| Crystal | Theory | Remark | Static permittivity of the film's bulk crystal along the normal | Electronic permittivity of the film's bulk crystal along the normal |
|---|---|---|---|---|
| orthorhombic PbZrO3(001) (distorted by relaxation)/tetragonal TiAl(110) junction | r²SCAN+rVV10 | this method missed its lab check | 89.1 | 5.72 |